Computed values

Crystal; Space group; Functional; Remark; Result
monoclinic LiAu2TaO4; C2/c; HSE06; -; "unit cell volume 417.0 Å³; number of formula units Z 4; volume per atom 13.03 Å³"
Cs2NbCl4I2; I4/mmm; r²SCAN; -; unit cell volume (Z = 2) 645.9 Å³
trigonal Li2GeF6; P-31m; r²SCAN; -; "volume of the unit cell 85.90 Å³; number of formula units Z 1"
CuAu-type NaBi; -; r²SCAN; -; "conventional cell volume 56.50 Å³; number of atoms in the cell 2"
cubic TiSe; Pm-3m; r²SCAN; -; "volume of the unit cell 32.78 Å³; number of atoms in the cell 2; volume per atom 16.39 Å³"
monoclinic InGa3AsSb3; Cm; PET-MAD-S 1.6 (machine-learned potential); -; "volume of the unit cell 377.1 Å³; number of formula units Z 2"
hexagonal TaSiC2; P6_3mc; LDA; -; "unit-cell volume 95.51 Å³; number of atoms in the cell 8"
monoclinic Pt3CoCu6Al2; Cm; GGA-PBEsol; -; conventional cell volume (Z = 2) 302.7 Å³
monoclinic PtCuAl2; P2/m; EAM (force field); doubtful: it relaxed to a cell whose proportions differ from the given one's by over 8%; unit cell volume (Z = 1) 57.32 Å³
TiGeMoO6; Pmn21; r2SCAN+U; -; "unit cell volume 187.2 Å³; number of atoms in the cell 18; volume per atom 10.40 Å³"
tetragonal BaAgPO4; P-42_1m; SevenNet-0 (machine-learned potential); -; "volume of the conventional unit cell (14 atoms) 277.4 Å³; volume per atom 19.82 Å³"
tetragonal La2Pd3P4; P-4m2; r²SCAN; -; "volume of the unit cell (9 atoms) 170.7 Å³; volume per atom 18.97 Å³"